Computed values

GdPt2 (P63/mmc) | r2SCAN | unit cell volume (Z = 4) 227.5 Å³
As2LaMgNi2 (P-3m1) | mBEEF | unit-cell volume 101.7 Å³ | number of atoms in the cell 6
Hg2GeSe (Pmn21) | r2SCAN+rVV10 | conventional cell volume 199.2 Å³ | number of atoms in the cell 8
LiNbO3-type FeO3Sc | r2SCAN+U | unit cell volume (hexagonal axes) 326.7 Å³ | number of atoms in the cell 30 | volume per atom 10.89 Å³
CoNiPt2 (P4/mmm) | r2SCAN | unit-cell volume 53.24 Å³ | number of formula units Z 1
Co2LaRu (C2/m) | SevenNet-0 (machine-learned potential) | unit cell volume (8 atoms) 147.4 Å³
CdMnO2 (P4/mmm) | PET-OMat-S (machine-learned potential) (remark: not the ground state) | conventional cell volume (4 atoms) 50.73 Å³
elemental sulfur (S) (P3_121) | PBE (remark: doubtful) | volume of the unit cell 102.1 Å³ | number of atoms in the cell 3
NSc2ZnZr (P4/mmm) | PBEsol | volume of the unit cell 82.85 Å³ | number of formula units Z 1
orthorhombic I (Cmce) | r2SCAN+rVV10 | conventional cell volume 328.2 Å³ | number of atoms in the cell 8
K3Rb3S2Se3Te (R3) | PET-OMat-S (machine-learned potential) | volume of the conventional unit cell (hexagonal axes) 1383 Å³ | number of formula units Z 3
NbO6SrW (P2_1/c) | r2SCAN | cell volume V 467.6 Å³ | number of formula units Z 4 | volume per atom 12.99 Å³
Cu4Lu2O4SSc2Se3 (I4mm) | r2SCAN | cell volume 482.1 Å³ | number of formula units Z 2
L10 IrNb | optB86b-vdW | volume of the conventional unit cell (2 atoms) 31.69 Å³
Be2S3Se2Zn3 (R3m) | WC | cell volume (hexagonal axes, 30 atoms) 559.6 Å³ | volume per atom 18.65 Å³
F6GeHg3Te2 (C2/m) | r2SCAN+rVV10 | volume of the conventional unit cell 465.8 Å³ | number of formula units Z 2
Cs2MoI6 (P-3m1) | PBEsol | cell volume V (Z = 1) 358.1 Å³
rock salt hafnium(IV) carbide (Fm-3m) | r2SCAN | unit cell volume (8 atoms) 99.51 Å³
AgCuO4Y2 (P-6m2) | r2SCAN | cell volume 127.2 Å³ | number of atoms in the cell 8
Mo4TaW3 (Pmm2) | HSE06 | conventional cell volume (8 atoms) 128.7 Å³ | volume per atom 16.08 Å³
AsP3Ta4 (C2) | PET-OMAD-S (machine-learned potential) | cell volume V 253.7 Å³ | number of formula units Z 2
Fe2SSe (P4mm) | r2SCAN+rVV10 | volume of the conventional unit cell 78.60 Å³ | number of formula units Z 1
AlPt2Y (P6_3/mmc) | r2SCAN | volume of the unit cell (Z = 2) 149.0 Å³ | volume per atom 18.63 Å³
cesium sodium gadolinium chloride double perovskite | PBE | volume of the conventional unit cell (Z = 4) 1317 Å³ | volume per atom 32.93 Å³
BaCl6KRbSr (R3) | r2SCAN | unit cell volume (hexagonal axes) 1081 Å³ | number of atoms in the cell 30 | volume per atom 36.05 Å³
Cd5Mg2Te7 (R3m) | r2SCAN | unit cell volume (hexagonal axes) 1462 Å³ | number of atoms in the cell 42
NaZn2GaO4 (I-42m) | HSE06 | unit cell volume 197.9 Å³ | number of atoms in the cell 16
SnSeTe (P-3m1) | r2SCAN+D3(BJ) | unit cell volume 331.9 Å³ | number of atoms in the cell 12
Se2SnTe2W (P3m1) | rVV10 | cell volume V (6 atoms) 162.1 Å³ | volume per atom 27.01 Å³
chalcopyrite As2BeGe | r2SCAN+rVV10 | cell volume (16 atoms) 314.1 Å³ | volume per atom 19.63 Å³
O4PdRe (P2_1/c) | PBEsol | conventional cell volume 130.9 Å³ | number of formula units Z 2 | volume per atom 10.91 Å³
Ni2ScSi2 (I4/mmm) | PBEsol | unit cell volume 135.7 Å³ | number of formula units Z 2 | volume per atom 13.56 Å³